Compound  Symmetry  Functional  Remark  Magnetic moment per formula unit [μB]
SrFeO₄  #14  r²SCAN+U  -  0.00
CaCoB2  Pnma  r²SCAN  -  1.0
Ba₂BiAcO₆  #12  r²SCAN  -  0.00
Cs₃Na₃Lu₂F₁₂  #230  r²SCAN  -  0.00
BaPb₃Cl₈  #6  r²SCAN+rVV10  -  0.00
ZnAl₂SiN₄  #31  r²SCAN  -  0.00
half-Heusler GdPdBi  -  r²SCAN  -  0.00
MnNb₂O₆  #136  PBEsol  other calculations of this phase find no net moment  5.00
YFeAl  #38  r²SCAN  -  0.70
Sc6FeAl2  P-62m  r²SCAN  -  0.78
Al₅P₃Te₃  #173  r²SCAN  -  0.00
FeRuAl₂  #123  r²SCAN  other calculations of this phase find no net moment  1.73
GaNbSi₂₂O₄₈  #1  r²SCAN+rVV10  -  0.00
Cs₃CoBr₅  #140  LDA  -  3.00
Ba₂RhCd  #11  r²SCAN  -  0.00
Pd2O(SO4)  C2/m  r²SCAN+rVV10  -  0.00
Cr2O3  R-3c  r²SCAN0  in its own antiferromagnetic order  0.00
MgMo₂B₂  #127  r²SCAN  -  0.00
Cs₃RuBr₇  #127  r²SCAN+rVV10  -  0.00
CuSeO₄  #63  PBEsol  other calculations of this phase find no net moment  1.00
Rb2PaI4Cl2  C2/m  r²SCAN+rVV10  -  1.00
InSiS₃  #148  r²SCAN+rVV10  -  0.00
HgIBr  #19  r²SCAN  -  0.00
tetragonal LiBO₂  -  HSE06  -  0.00
CsUAgSe3  Cmcm  HSE06  -  2.00
Rh₄PdPt₅  #123  r²SCAN  -  0.93
Na₂BH₄  #156  r²SCAN  -  0.00
Y₂Sc₆Hf₃S₉  #8  r²SCAN  -  0.00
Na₅Au(CO₃)₃  #2  r²SCAN  -  0.00
CdNi₅  #65  PBEsol  another spin order may be lower  1.96
Ca2Y2Te5  P-3m1  r²SCAN+rVV10  -  0.00
Y₃Co₈  #229  r²SCAN  -  11.86